Computed values

r2SCAN+rVV10 predicts that Cs2PdI2Cl4 (I4/mmm) has a unit cell volume (18 atoms) of 575.8 Å³.
PBEsol predicts that Cd3MgZn2O6 (P31m) has a unit cell volume (12 atoms) of 166.2 Å³.